DFT results

1. tetragonal Ru₂Al₃ (space group I4/mmm), +2% uniaxial strain along [100]: r²SCAN lattice constant c 14.19 Å, density 6.893 g/cm³, mean distance to the nearest neighbour 2.551 Å, shortest distance from Al to its first shell of neighbours 2.523 Å, longest distance from Al to its first shell of neighbours 3.140 Å, mean transverse strain -0.548 %
2. stannite copper cadmium germanium selenide (space group I4̄2m), -1.5% biaxial strain in the (100) plane: HSE lattice constant c 10.99 Å, density 5.639 g/cm³, mean distance to the nearest neighbour 2.427 Å, shortest distance from Cd to its first shell of neighbours 2.664 Å, longest distance from Cd to its first shell of neighbours 2.664 Å, strain normal to the (100) plane 1.717 % [measured: unstrained Cu2CdGeSe4 (α, stannite type, I-42m): a = 5.748, c = 11.053 Å, density = 5.45 g/cm³]
3. tetragonal FePt₄Ni₄ (space group I4/mmm), -2.4% uniaxial strain along [100]: GGA-PBEsol lattice constant c 3.774 Å, density 15.75 g/cm³, mean distance to the nearest neighbour 2.467 Å, shortest distance from Ni to its first shell of neighbours 2.459 Å, longest distance from Ni to its first shell of neighbours 2.715 Å, mean transverse strain 0.730 %
4. rhombohedral MgVI₄ (space group R3̄m), +1.2% uniaxial strain along [11-20]: r2SCAN+D3(BJ) lattice constant c 40.84 Å, density 4.804 g/cm³, mean distance to the nearest neighbour 2.877 Å, shortest distance from Mg to its first shell of neighbours 2.902 Å, longest distance from Mg to its first shell of neighbours 2.921 Å, mean transverse strain -0.280 %
5. tetragonal ScSi₂NbO₈ (space group I4̄), Bi_{Si} defect (site 2 of 2), 1 in 4: r²SCAN lattice constant c 10.69 Å, mean distance from the doped site to its 4 nearest neighbours 2.165 Å, change in volume per atom 9.214 %
6. corundum-type V2O3 (space group R-3c), +2% uniaxial strain along [11-20]: r²SCAN lattice constant c 13.95 Å, density 4.938 g/cm³, mean distance to the nearest neighbour 1.960 Å, shortest distance from O to its first shell of neighbours 1.955 Å, longest distance from O to its first shell of neighbours 2.081 Å, mean transverse strain -0.871 % [measured: unstrained V2O3 (corundum, R-3c): a = 4.952, c = 14.005 Å (298 K), density = 4.87 g/cm³ (given as specific gravity)]
7. beta-cristobalite silica (space group I4̄2d), -2.4% biaxial strain in the (100) plane: HSE lattice constant c 7.160 Å, density 2.267 g/cm³, mean distance to the nearest neighbour 1.608 Å, shortest distance from O to its first shell of neighbours 1.606 Å, longest distance from O to its first shell of neighbours 1.610 Å [measured: unstrained SiO2 (hexagonal): density = 2.65 g/cm³ (298 K); unstrained SiO2 (β-cristobalite, I-42d): a = 5.07, c = 7.17 Å]